{"compound": "ferroelectric orthorhombic HfO2", "system": "N dopant on an O site adjacent to a Si dopant on a Hf site (N_O–Si_Hf)", "method": "r2SCAN meta-GGA", "remark": "some electrons of N_O–Si_Hf(-2) may be the host's own", "binding energy Eb (isolated defects minus complex) for N_O (q = -1) + Si_Hf (q = -1) -> (N_O–Si_Hf) (q = -2) [eV]": 0.02}
{"compound": "CaHInSn", "space_group": "P3m1, #156", "method": "HISS", "cell volume per atom [Å³/atom]": 23.1}
{"compound": "PbSn3Te4", "space_group": "Cmmm, #65", "method": "r2SCAN+rVV10", "cell volume per atom [Å³/atom]": 32.4}
{"compound": "Au2BaBiSb", "space_group": "P4/nmm, #129", "method": "r2SCAN+rVV10", "intensity reflection coefficient at 450 nm [%]": 49, "intensity reflection coefficient at 550 nm [%]": 50, "intensity reflection coefficient at 633 nm [%]": 50, "intensity reflection coefficient at 650 nm [%]": 50}